crystal	space group	functional	result
rock-salt ScS	Fm-3m	DFT (LDA)	unit cell volume (Z = 4) 132.1 Å³; volume per atom 16.52 Å³
orthorhombic ZrI3 (zirconium triiodide)	Pmmn	rVV10	unit cell volume (Z = 4) 608.5 Å³
hexagonal Zr2CAs	P63/mmc	DFT (r2SCAN)	volume of the conventional unit cell 132.0 Å³; number of formula units Z 2; volume per atom 16.50 Å³
orthorhombic TiHfSi2	Pmmm	PET-MAD-S 1.6 (machine-learned potential)	unit cell volume 63.87 Å³; number of formula units Z 1
trigonal YInHfTe5	P3m1	r2SCAN+rVV10	cell volume 271.2 Å³; number of formula units Z 1
L10 MnNi	-	DFT (r2SCAN)	volume of the conventional unit cell (2 atoms) 23.95 Å³
NaNiTiO4	Imma	PBE+U	volume of the unit cell (Z = 4) 329.0 Å³
Li3Co2(PO4)(P2O7)	P1	r2SCAN+U	unit-cell volume 211.8 Å³; number of atoms in the cell 19; volume per atom 11.15 Å³